Simulation summary

r2SCAN+U+rVV10 shifted to the HSE06 gap run on KFeBr3 in Pnma finished: refractive index extrapolated to infinite wavelength = 1.89, optical dielectric constant = 3.58, RI at 589 nm = 1.94, long-wavelength refractive-index anisotropy = 0.020, optical anisotropy Δn (589 nm) = 0.023, νd = 25
r2SCAN shifted to the HSE06 gap run on sodium silver gallium sulfide (NaAgGa2S4) in I-4 finished: refractive index extrapolated to infinite wavelength = 2.25, optical dielectric constant = 5.05, RI at 589 nm = 2.36, long-wavelength refractive-index anisotropy = 0.065, optical anisotropy Δn (589 nm) = 0.067, νd = 14
r2SCAN+rVV10 shifted to the HSE06 gap run on C12H18MoN4O4 in Cc finished: refractive index extrapolated to infinite wavelength = 1.73, optical dielectric constant = 3.00, RI at 589 nm = 1.77, long-wavelength refractive-index anisotropy = 0.051, optical anisotropy Δn (589 nm) = 0.055, νd = 30
r2SCAN+rVV10 shifted to the HSE06 gap run on potassium strontium neptunium telluride (K2SrNpTe4) in P2/m finished: refractive index extrapolated to infinite wavelength = 2.49, optical dielectric constant = 6.18, RI at 589 nm = 2.63, long-wavelength refractive-index anisotropy = 0.281, optical anisotropy Δn (589 nm) = 0.317, absorption threshold for vertical transitions at α = 1 μm⁻¹ = 1.43 eV
r2SCAN+rVV10 shifted to the HSE06 gap run on sodium silver rhenium chloride (NaAgReCl6) in P-31c finished: refractive index extrapolated to infinite wavelength = 2.02, optical dielectric constant = 4.07, RI at 589 nm = 2.12, long-wavelength refractive-index anisotropy = 0.015, optical anisotropy Δn (589 nm) = 0.025, νd = 11
r2SCAN+rVV10 shifted to the HSE06 gap run on strontium gold phosphide (Sr8AuP5) in I-4 finished: refractive index extrapolated to infinite wavelength = 2.94, optical dielectric constant = 8.62, RI at 589 nm = 3.75, long-wavelength refractive-index anisotropy = 0.116, optical anisotropy Δn (589 nm) = 0.383, absorption threshold for vertical transitions at α = 1 μm⁻¹ = 1.77 eV
r2SCAN+rVV10 shifted to the HSE06 gap run on PbH2F6 in C2/c finished: refractive index extrapolated to infinite wavelength = 1.60, optical dielectric constant = 2.55, RI at 589 nm = 1.62, long-wavelength refractive-index anisotropy = 0.065, optical anisotropy Δn (589 nm) = 0.067, νd = 30
r2SCAN+rVV10 shifted to the HSE06 gap run on AgCd2GaSe2S2 in Cm finished: refractive index extrapolated to infinite wavelength = 2.55, optical dielectric constant = 6.49, RI at 589 nm = 2.58, long-wavelength refractive-index anisotropy = 0.019, optical anisotropy Δn (589 nm) = 0.286, absorption threshold for vertical transitions at α = 1 μm⁻¹ = 1.03 eV
r2SCAN+rVV10 shifted to the HSE06 gap run on C9H16O3 in P21 finished: refractive index extrapolated to infinite wavelength = 1.56, optical dielectric constant = 2.45, RI at 589 nm = 1.58, long-wavelength refractive-index anisotropy = 0.051, optical anisotropy Δn (589 nm) = 0.054, νd = 71
r2SCAN+rVV10 shifted to the HSE06 gap run on barium lanthanum telluride (BaLa2Te4) in Cmcm finished: refractive index extrapolated to infinite wavelength = 2.69, optical dielectric constant = 7.21, RI at 589 nm = 3.10, long-wavelength refractive-index anisotropy = 0.028, optical anisotropy Δn (589 nm) = 0.066, absorption threshold for vertical transitions at α = 1 μm⁻¹ = 1.88 eV
r2SCAN+rVV10 shifted to the HSE06 gap run on C3H3CsN2O3S in P21/c finished: refractive index extrapolated to infinite wavelength = 1.67, optical dielectric constant = 2.78, RI at 589 nm = 1.69, long-wavelength refractive-index anisotropy = 0.087, optical anisotropy Δn (589 nm) = 0.095, νd = 46
r2SCAN shifted to the HSE06 gap run on radium rhodium oxide (Ra2Rh3O8) in P-1 finished: refractive index extrapolated to infinite wavelength = 2.84, optical dielectric constant = 8.08, RI at 589 nm = 2.49, long-wavelength refractive-index anisotropy = 0.728, optical anisotropy Δn (589 nm) = 1.499, absorption threshold for vertical transitions at α = 1 μm⁻¹ = 1.62 eV
r2SCAN shifted to the HSE06 gap run on potassium palladium scandium oxide (K3PdSc2O6) in C2/m finished: refractive index extrapolated to infinite wavelength = 2.04, optical dielectric constant = 4.18, RI at 589 nm = 2.15, long-wavelength refractive-index anisotropy = 0.172, optical anisotropy Δn (589 nm) = 0.229, absorption threshold for vertical transitions at α = 1 μm⁻¹ = 2.60 eV
r2SCAN+rVV10 shifted to the HSE06 gap run on Ba2HgSbP in P21/m finished: refractive index extrapolated to infinite wavelength = 3.27, optical dielectric constant = 10.7, RI at 589 nm = 3.54, long-wavelength refractive-index anisotropy = 0.924, optical anisotropy Δn (589 nm) = 0.253, absorption threshold for vertical transitions at α = 1 μm⁻¹ = 1.09 eV
r2SCAN+U shifted to the HSE06 gap run on sodium cobalt gallium oxide (Na2CoGaO4) in R-3m finished: refractive index extrapolated to infinite wavelength = 1.95, optical dielectric constant = 3.81, RI at 589 nm = 2.00, long-wavelength refractive-index anisotropy = 0.168, optical anisotropy Δn (589 nm) = 0.192, νd = 24
r2SCAN+rVV10 shifted to the HSE06 gap run on C24H28LiN8S4Sm in I-4 finished: refractive index extrapolated to infinite wavelength = 1.82, optical dielectric constant = 3.31, RI at 589 nm = 1.88, long-wavelength refractive-index anisotropy = 0.131, optical anisotropy Δn (589 nm) = 0.144, νd = 16
r2SCAN+U shifted to the HSE06 gap run on magnesium nickel vanadium oxide (Mg30NiVO32) in P4/mmm finished: refractive index extrapolated to infinite wavelength = 1.72, optical dielectric constant = 2.97, RI at 589 nm = 1.74, long-wavelength refractive-index anisotropy = 0.001, optical anisotropy Δn (589 nm) = 0.001, νd = 59
r2SCAN shifted to the HSE06 gap run on silver bismuth sulfide (AgBiS2) in R-3m finished: refractive index extrapolated to infinite wavelength = 3.75, optical dielectric constant = 14.1, RI at 589 nm = 5.03, long-wavelength refractive-index anisotropy = 0.192, optical anisotropy Δn (589 nm) = 0.786, absorption threshold for vertical transitions at α = 1 μm⁻¹ = 1.85 eV
r2SCAN shifted to the HSE06 gap + SOC run on Bi2Cu2O2SeS in P4mm finished: refractive index extrapolated to infinite wavelength = 3.50, optical dielectric constant = 12.3, RI at 589 nm = 3.82, long-wavelength refractive-index anisotropy = 0.184, optical anisotropy Δn (589 nm) = 0.180, absorption threshold for vertical transitions at α = 1 μm⁻¹ = 1.04 eV
r2SCAN+U+rVV10 shifted to the HSE06 gap run on sodium thallium chromium bromide (Na2TlCrBr6) in R3 finished: refractive index extrapolated to infinite wavelength = 1.99, optical dielectric constant = 3.96, RI at 589 nm = 2.13, long-wavelength refractive-index anisotropy = 0.008, optical anisotropy Δn (589 nm) = 0.018, absorption threshold for vertical transitions at α = 1 μm⁻¹ = 2.55 eV
r2SCAN+rVV10 shifted to the HSE06 gap run on francium lead arsenide (FrPbAs) in R3m finished: refractive index extrapolated to infinite wavelength = 3.36, optical dielectric constant = 11.3, RI at 589 nm = 3.70, long-wavelength refractive-index anisotropy = 0.335, optical anisotropy Δn (589 nm) = 0.797, absorption threshold for vertical transitions at α = 1 μm⁻¹ = 0.93 eV
r2SCAN+rVV10 shifted to the HSE06 gap run on V(SH)S in P21/m finished: refractive index extrapolated to infinite wavelength = 2.70, optical dielectric constant = 7.28, RI at 589 nm = 3.55, long-wavelength refractive-index anisotropy = 0.317, optical anisotropy Δn (589 nm) = 1.375, absorption threshold for vertical transitions at α = 1 μm⁻¹ = 1.75 eV
r2SCAN shifted to the HSE06 gap run on sodium zinc fluoride (Na6ZnF8) in Fm-3m finished: refractive index extrapolated to infinite wavelength = 1.34, optical dielectric constant = 1.80, RI at 589 nm = 1.35, νd = 99, absorption threshold for vertical transitions at α = 1 μm⁻¹ = 8.56 eV, calculated onset energy in excess of the band gap Eg = 1.16 eV
r2SCAN shifted to the HSE06 gap run on potassium cadmium zinc oxide (K2CdZn2O4) in C2/m finished: refractive index extrapolated to infinite wavelength = 1.87, optical dielectric constant = 3.49, RI at 589 nm = 1.93, long-wavelength refractive-index anisotropy = 0.074, optical anisotropy Δn (589 nm) = 0.090, absorption threshold for vertical transitions at α = 1 μm⁻¹ = 3.22 eV